Calculated properties

| compound | symmetry | method | result |
|---|---|---|---|
| K4P2Zn | R-3m | r²SCAN+rVV10 | nearest neighbours (Zn–P) 2.19 Å; nearest neighbours (K–P) 3.22 Å |
| Mg2Sc | C2/m | r²SCAN | nearest neighbours (Mg–Mg) 3.17 Å; nearest neighbours (Sc–Sc) 3.18 Å |